Computed values

When a neutral tantalum monovacancy (V_Ta) in corundum-type Ta2Mg4O9 (Ta-rich) is calculated with r²SCAN, the unrelaxed formation energy is 19.21 eV and the change of net moment is 1 μB. We ran GGA-PBEsol on Sc2TaAsO8 [Cmmm] and found that its lowest optical phonon at the zone centre (negative if imaginary) is -70.90 cm⁻¹.